| formula | space group | functional | result |
|---|---|---|---|
| Ti3MoGa | C2/m | r2SCAN | hull distance 74 meV/atom; E_coh 4.77 eV per atom; DOS at E_F 0.73 per eV per atom; γ_band 8.60 mJ/(mol K²); crystal density 6.38 g/cc |
| Ag2Au3S3 | C2 | r2SCAN+rVV10 | hull distance 123 meV/atom; E_coh 3.36 eV per atom; DOS at E_F 0.49 per eV per atom; γ_band 9.36 mJ/(mol K²); crystal density 8.55 g/cc; formation enthalpy with spin-orbit coupling 0.021 eV per atom |
| Ca2RhGa12 | P4/mmm | r2SCAN | hull distance 15 meV/atom; E_coh 3.30 eV per atom; DOS at E_F 0.29 per eV per atom; γ_band 10.3 mJ/(mol K²); crystal density 5.91 g/cc |
| LaCr4N4 | I4/m | r2SCAN | hull distance 76 meV/atom; E_coh 4.95 eV per atom; DOS at E_F 0.18 per eV per atom; γ_band 3.87 mJ/(mol K²); crystal density 6.64 g/cc |
| La2SnSb4 | P-4m2 | r2SCAN+rVV10 | hull distance 65 meV/atom; E_coh 4.13 eV per atom; DOS at E_F 0.31 per eV per atom; γ_band 5.11 mJ/(mol K²); crystal density 6.62 g/cc; formation enthalpy with spin-orbit coupling -0.832 eV per atom |
| Y4ZnSeS2 | P2/m | r2SCAN | hull distance 34 meV/atom; E_coh 5.02 eV per atom; DOS at E_F 0.36 per eV per atom; γ_band 6.80 mJ/(mol K²); crystal density 5.13 g/cc |
| MnFeAs4 | P2/m | r2SCAN | hull distance 12 meV/atom; E_coh 3.43 eV per atom; DOS at E_F 0.09 per eV per atom; γ_band 1.26 mJ/(mol K²); crystal density 6.84 g/cc |
| RhIr3 | Pm-3m | r2SCAN | hull distance 10 meV/atom; E_coh 6.71 eV per atom; DOS at E_F 0.95 per eV per atom; γ_band 8.96 mJ/(mol K²); crystal density 20.05 g/cc; formation enthalpy with spin-orbit coupling -0.023 eV per atom |
| Sr3PtSn3 | C2/m | r2SCAN | hull distance 14 meV/atom; E_coh 3.82 eV per atom; DOS at E_F 0.33 per eV per atom; γ_band 5.53 mJ/(mol K²); crystal density 6.37 g/cc; formation enthalpy with spin-orbit coupling -0.833 eV per atom |
| ThTiSi3 | P63/mmc | r2SCAN | hull distance 0.0 meV/atom; E_coh 5.63 eV per atom; DOS at E_F 0.53 per eV per atom; γ_band 6.20 mJ/(mol K²); crystal density 6.51 g/cc; formation enthalpy with spin-orbit coupling -0.703 eV per atom |
| LaPt4Al6 | P-6m2 | r2SCAN | hull distance 12 meV/atom; E_coh 5.49 eV per atom; DOS at E_F 0.38 per eV per atom; γ_band 9.9 mJ/(mol K²); crystal density 9.58 g/cc; formation enthalpy with spin-orbit coupling -1.097 eV per atom |
| Ba2Ag5In3 | Ibam | r2SCAN | hull distance 39 meV/atom; E_coh 2.87 eV per atom; DOS at E_F 0.53 per eV per atom; γ_band 12.4 mJ/(mol K²); crystal density 7.30 g/cc |